r2SCAN predicts that CaAuInAl (C2/m) has a bulk resistivity times mean free path along the axis where the product is largest of 24.0 ×10⁻¹⁶ Ω m².
r2SCAN gives Pt₂Sc₂GeSi₃ (Cm, #8) a bulk resistivity times mean free path along the axis where the product is largest of 29.9 ×10⁻¹⁶ Ω m².
r2SCAN predicts that ZnCo₂Y₂ (C2/c, #15) has a bulk resistivity times mean free path along the axis where the product is largest of 42.1 ×10⁻¹⁶ Ω m².
r2SCAN predicts that TaNb14Al (P4/mmm) has a bulk resistivity times mean free path along the axis where the product is largest of 7.06 ×10⁻¹⁶ Ω m².
r2SCAN gives Zn₈Au₅Ag (I4̄, #82) a bulk resistivity times mean free path along the axis where the product is largest of 16.6 ×10⁻¹⁶ Ω m².
r²SCAN+U gives FeCr₃P₆O₂₄ (P1, #1) a bulk resistivity times mean free path along the axis where the product is largest of 473 ×10⁻¹⁶ Ω m² and a charge-current spin polarization P_j of 100 %.
r2SCAN predicts that Cu₂BSe₃ (Cmc2₁, #36) has a bulk resistivity times mean free path along the axis where the product is largest of 34.3 ×10⁻¹⁶ Ω m².
r²SCAN+U gives Cu₄TlF₇ (Immm, #71) a bulk resistivity times mean free path along the axis where the product is largest of 866 ×10⁻¹⁶ Ω m² and a charge-current spin polarization P_j of -100 %.
r2SCAN gives BiCoZr₄ (P2₁/m, #11) a bulk resistivity times mean free path along the axis where the product is largest of 44.5 ×10⁻¹⁶ Ω m².
r2SCAN predicts that Pt₃MnLa₂Sb₄ (P4̄m2, #115) has a bulk resistivity times mean free path along the axis where the product is largest of 111 ×10⁻¹⁶ Ω m².
r2SCAN gives Ga₂ZnPdSc₄ (R3̄m, #166) a bulk resistivity times mean free path along the axis where the product is largest of 21.1 ×10⁻¹⁶ Ω m².
r2SCAN gives Ga₅CoHo (P4/mmm, #123) a bulk resistivity times mean free path along the axis where the product is largest of 28.1 ×10⁻¹⁶ Ω m².
r2SCAN predicts that Al₃Pd₄Sr₂ (Cmce, #64) has a bulk resistivity times mean free path along the axis where the product is largest of 26.6 ×10⁻¹⁶ Ω m².
r2SCAN gives AlNi₆La₂Si (C2/m, #12) a bulk resistivity times mean free path along the axis where the product is largest of 22.6 ×10⁻¹⁶ Ω m².
r2SCAN predicts that Al₂AgY₅ (I4/mcm, #140) has a bulk resistivity times mean free path along the axis where the product is largest of 46.4 ×10⁻¹⁶ Ω m².
r2SCAN gives SnAl₃Ag₁₂ (P4/mmm, #123) a bulk resistivity times mean free path along the axis where the product is largest of 11.9 ×10⁻¹⁶ Ω m².